DFT results

When Nb₃VTe₈ (P6̄m2, no. 187) is calculated with r2SCAN+rVV10, the density is 6.91 g/cm³.

We ran r²SCAN on BeGePAs (I2₁2₁2₁, no. 24) (remark: without LO-TO splitting) and found that its highest zone-center phonon is 569 cm-1.

When the (100) strontium zincate surface (Pnma, no. 62) (5.8 Å film) is calculated with r²SCAN (remark: doubtful: the cells may differ in a second way, such as a distortion that only some of them made, so their differences needn't come from the stated change), the surface energy is 1.12 J/m2.

We ran DD-r2SCANH on CuGaCl₄ (I4̄, no. 82) and found that its computed smallest direct gap is 5.604 eV.

When Nb₂Pd₃ (I4/mmm, no. 139) is calculated with r²SCAN, the shear modulus is 70.5 GPa, the Young's modulus is 189 GPa, the Poisson ratio is 0.34, the density is 10.6 g/cm³, the hydrostatic bulk modulus is 195 GPa and the universal anisotropy index is 1.7.

We ran r²SCAN on KCu4AsS4 (P21) and found that its bulk over shear modulus is 2.24, its longitudinal sound speed is 4.18 km/s, its transverse sound speed is 2.21 km/s, its mean sound speed is 2.47 km/s, its Debye temperature is 274 K and its minimum lattice thermal conductivity is 0.66 W/(m K).

We ran r2SCAN with HSE06 band edges on the point defect Alᵢ in wurtzite aluminium arsenide (remark: further charges may be stable) and found that its emission width at 300 K (electron capture at charge +2) is 0.21 eV.

We ran r2SCAN+rVV10 on Ba₃AuP (P2₁/m, no. 11) and found that its plasma frequency is 1.51 eV, its rms Fermi velocity is 2.61 ×10⁵ m/s, its resistivity times mean free path is 61.8 ×10⁻¹⁶ Ω m², its lowest plasma frequency is 1.35 eV, its highest plasma frequency is 1.64 eV and its resistivity times mean free path along best axis is 53.1 ×10⁻¹⁶ Ω m².